DFT results

According to DFT-r2SCAN, MnCoAl2 (P4/mmm) has a mean on-site force constant Φii of Mn of 145 N/m, a mean on-site force constant Φii of Co of 185 N/m and a mean on-site force constant Φii of Al of 162 N/m.
According to DFT-r2SCAN, PtSb/ZnO(0001) has an areal energy density of the interface of 1.19 J/m^2.
At the r²SCAN+rVV10 level, Si0.62Ca0.38OxNy glass (N/(N+O) = 0.18) (remark: a learned potential made the glass) shows a density d of 2.81 g cm⁻³.
At the r²SCAN+rVV10 level, Na2SrUTe4 (I-4m2) shows a DOS effective mass md* of the conduction band of 6.0 m_e, a conduction-band effective DOS at 300 K of 3.7e+20 per cm³, an energy separation to the next conduction band of the same spin of 0.36 eV, an effective mass (holes) of 4.2 m_e, a mh* (DOS) of 3.4 m_e and an effective density of states in the valence band at 300 K of 1.6e+20 per cm³.
According to DFT-r2SCAN, moganite-type AlPO4 (P2/c) (at 600 K) has a frequency below which phonons contribute 50% of κL of 62 cm⁻¹.
According to r²SCAN+rVV10, Bi3Te4 (Cmmm) has an imaginary dielectric function ε2 (interband only) at 0.5 eV of 6.3, an imaginary dielectric function ε2 (interband only) at 0.75 eV of 1.7, an imaginary dielectric function ε2 (interband only) at 1 eV of 1.2, an imaginary dielectric function ε2 (interband only) at 1.25 eV of 7.8, an imaginary dielectric function ε2 (interband only) at 1.5 eV of 37 and an imaginary dielectric function ε2 (interband only) at 2 eV of 37.
According to DFT-r2SCAN, Y2CuAg (Amm2) has an average Bader volume of Y of 17.9 Å³, an average Bader volume of Cu of 26.8 Å³ and an average Bader volume of Ag of 30.1 Å³.
According to DFT-r2SCAN, Ta2Rh9Zn (P4/mmm) has a Zn quadrupolar coupling magnitude of 3.65 MHz and a highest ν_NQR(Zn) of 1.09 MHz.
According to DFT-r2SCAN, C40 NbSi2 (P6222) (at 600 K) has a frequency below which phonons contribute 50% of κL of 119 cm⁻¹ and a frequency below which phonons contribute 90% of κL of 222 cm⁻¹.
At the DFT-r2SCAN level, CaMg2In5 (I4/mmm) shows a CIELAB lightness L* of 92, an a* (CIELAB colour) of 1, a b* value of 0.00 and a CIE 1976 a,b chroma of 1.
At the GAM level, K2FeGeTe4 (I-42m) shows a maximum atom-resolved spin moment of 3.345 μB.
According to DFT-r2SCAN, Zr5Si2Se2 (Cmce) has an optical dielectric constant (real part, 633 nm) of -0.19 and an imaginary dielectric function ε2(633 nm) of 17.